Computed values

We ran LDA on AgCNS in Pnnm (-1.5% biaxial strain in the (001) plane) and found that its strain energy Es is 1.056 meV atom⁻¹ and its mean in-plane stress σ∥ (positive = tensile) is -0.635 GPa.

When ordered ZnSe0.125Te0.875 in P3m1 ((10-10) biaxial strain, ε = -2%) is calculated with PET-OMAD-S (machine-learned potential), the strain energy Es is 6.308 meV atom⁻¹ and the mean in-plane stress σ∥ (positive = tensile) is -1.888 GPa.

When hexagonal ZnS (-0.8% uniaxial deformation along [11-20]) is calculated with GGA-PBEsol, the strain energy Es is 0.401 meV atom⁻¹ and the applied uniaxial stress (σ > 0 for tension) is -0.755 GPa.

We ran r²SCAN on rock-salt CaO in Fm-3m (-3% uniaxial strain along [110]) and found that its strain energy Es is 8.271 meV atom⁻¹ and its applied uniaxial stress (σ > 0 for tension) is -6.224 GPa.

When InGa2P3 in Cmc2_1 (under biaxial strain of +2.4% in the (100) plane, other dimensions fixed) is calculated with PET-MAD-S 1.6 (machine-learned potential), the strain energy Es is 13.82 meV atom⁻¹ and the mean in-plane stress σ∥ (positive = tensile) is 3.999 GPa.

When ordered AlP0.5As0.5 in P-4m2 (+1.2% uniaxial deformation along [001]) is calculated with r²SCAN, the strain energy Es is 0.857 meV atom⁻¹ and the applied uniaxial stress (σ > 0 for tension) is 1.080 GPa.

We ran r²SCAN on Ga2S2Te in I4_1md ((110) biaxial strain, ε = -0.75%) and found that its strain energy Es is 0.549 meV atom⁻¹ and its mean in-plane stress σ∥ (positive = tensile) is -0.450 GPa.

We ran SevenNet-l3i5 (machine-learned potential) on Hg2Zn3S5 in R3m (-1% uniaxial strain along [11-20]) and found that its strain energy Es is 0.384 meV atom⁻¹ and its applied uniaxial stress (σ > 0 for tension) is -0.536 GPa.

When LiYCl4 in C2/m (+2% uniaxial deformation along [010]) is calculated with rVV10, the strain energy Es is 1.420 meV atom⁻¹ and the applied uniaxial stress (σ > 0 for tension) is 0.907 GPa.

We ran PET-OMAD-S (machine-learned potential) on Li12As2BiP in Imm2 (-1.2% uniaxial deformation along [010]) and found that its strain energy Es is 0.672 meV atom⁻¹ and its applied uniaxial stress (σ > 0 for tension) is -1.096 GPa.

When SnSi4Ge2C in Cm (under biaxial strain of -4.5% in the (001) plane, other dimensions fixed) is calculated with GFN1-xTB (tight binding), the strain energy Es is 53.86 meV atom⁻¹ and the mean in-plane stress σ∥ (positive = tensile) is -10.52 GPa.

We ran MEAM (force field) on AlN in Fm-3m (+1.2% biaxial strain in the (001) plane) and found that its strain energy Es is 3.796 meV atom⁻¹ and its mean in-plane stress σ∥ (positive = tensile) is 5.708 GPa.

We ran r²SCAN on Bi2ScAlO6 in R3 ((0001) biaxial strain, ε = +1.5%) and found that its strain energy Es is 5.517 meV atom⁻¹ and its mean in-plane stress σ∥ (positive = tensile) is 4.597 GPa.

When KCN5O2 in Cc (-1.5% biaxial strain in the (001) plane, other dimensions held) is calculated with PET-MAD-S 1.6 (machine-learned potential), the strain energy Es is 0.744 meV atom⁻¹ and the mean in-plane stress σ∥ (positive = tensile) is -0.605 GPa.

We ran MEAM (force field) on Fe2Mn in C2/m (ε = +3% along [010], all other strain components zero) and found that its strain energy Es is 5.717 meV atom⁻¹ and its applied uniaxial stress (σ > 0 for tension) is 4.985 GPa.

We ran PET-OMat-S (machine-learned potential) on Na2HgSe2 in I4/mmm (-0.8% biaxial strain in the (001) plane) and found that its strain energy Es is 0.563 meV atom⁻¹ and its mean in-plane stress σ∥ (positive = tensile) is -0.378 GPa.